Computed values

Formula	Symmetry	Case	Functional	Computed Eg [eV]
Ag2ScF5	Immm	at 6 GPa	HSE12s	3.80